Simulation summary

formula & space group & case & functional & magnetic-ion PDOS normalized to the total DOS at the poorer DMFT gap edge (0 when the gap is absent or determined by a wide band) [%] \\
\hline
NiAgO3 & R-3, no. 148 & double counting: fixed, bands: r2scan, kelvin: 600 & r2SCAN+DMFT at 600 K with a fixed double counting & 0.00 \\